Computed values

tetragonal PtRh (I4₁/amd, #141)
functional: DFT (PBEsol)
theoretical density: 17.35 g/cm^3
average nearest-neighbor distance: 2.720 Å
lattice parameter a: 3.846 Å
cell length c: 7.709 Å
mean bond length between the Rh site and its 12 nearest neighbours: 2.722 Å

orthorhombic NiSi₂AsP₂ (Imm2, #44)
functional: DFT (r2SCAN)
theoretical density: 3.88 g/cm^3
atomization energy per atom: 4.18 eV per atom
density of states at the Fermi energy: 0.202 per eV per atom

ScZrTaB6 (P-6m2)
functional: DFT (r2SCAN)
theoretical density: 7.28 g/cm^3
decomposition energy (negative if stable): -83 meV/atom
atomization energy per atom: 7.07 eV per atom
density of states at the Fermi energy: 0.09 per eV per atom

BiAlCl6 (R-3)
functional: r²SCAN+rVV10
theoretical density: 3.89 g/cm^3
atomization energy per atom: 3.25 eV per atom

W2ReB2C (Cmmm)
functional: BEEF-vdW
theoretical density: 15.47 g/cm^3
density of states at the Fermi energy: 0.38 per eV per atom

hexagonal ScCrC₂ (P6₃/mmc, #194)
functional: r²SCAN+rVV10
theoretical density: 4.86 g/cm^3
decomposition energy (negative if stable): -8 meV/atom
atomization energy per atom: 6.26 eV per atom
density of states at the Fermi energy: 0.36 per eV per atom

tetragonal Ba₂Mn₂OSe₂F₂ (I4/mmm, #139)
functional: DFT (r2SCAN)
theoretical density: 5.54 g/cm^3
decomposition energy (negative if stable): -14 meV/atom
atomization energy per atom: 4.82 eV per atom

orthorhombic CrAsO₄ (chromium arsenate) (Cmcm, #63)
functional: r²SCAN+U
theoretical density: 4.75 g/cm^3
decomposition energy (negative if stable): -44 meV/atom

monoclinic Lu₂FeAlO₆ (P2₁/c, #14)
functional: DFT (r2SCAN)
theoretical density: 8.40 g/cm^3
decomposition energy (negative if stable): 21 meV/atom
atomization energy per atom: 6.57 eV per atom

tetragonal Mn₂TlSbSe (I4mm, #107)
functional: DFT (r2SCAN)
theoretical density: 6.42 g/cm^3
atomization energy per atom: 3.18 eV per atom

K3Bi2O2F5 (I4/mmm)
functional: DFT (r2SCAN)
theoretical density: 5.46 g/cm^3
decomposition energy (negative if stable): 15 meV/atom
atomization energy per atom: 3.85 eV per atom

LiMn2TeO6 (Pc)
functional: DFT (r2SCAN)
theoretical density: 5.11 g/cm^3
decomposition energy (negative if stable): 77 meV/atom
atomization energy per atom: 4.49 eV per atom